Computed values

According to r2SCAN, La₂AgAu₃ in Fmmm, orthorhombic has a number of 5d electrons per gold atom in filled states of 9.6 and a gold 5d band centre (filled states only, Fermi level at zero) of -4.69 eV.
At the r2SCAN level, the (10-11) face of WTeO₆ in R-3, rhombohedral (terminated by half a plane of Te over O, from the bulk band edges) shows a valence band maximum below the vacuum level of 7.26 eV.
At the r²SCAN+rVV10 level, C8H2CdCl2O4 in P21/c shows an elastic constant C44 of 13.1 GPa, an elastic constant C55 of 8.7 GPa, an elastic constant C66 of 10.0 GPa, an elastic constant C15 of 11.9 GPa, an elastic constant C25 of -0.3 GPa and an elastic constant C35 of 3.4 GPa.
According to r²SCAN with HSE06 band edges, a vacant Cd site in CdSiAsP in Cc, monoclinic has a trap level Et − Ev (0/2+) of 0.14 eV, a trap depth Ec − Et (0/2+) of 1.67 eV, a trap level Et − Ev (−/0) of 0.18 eV, a trap depth Ec − Et (−/0) of 1.64 eV, a trap level Et − Ev (2−/−) of 0.21 eV and a trap depth Ec − Et (2−/−) of 1.60 eV.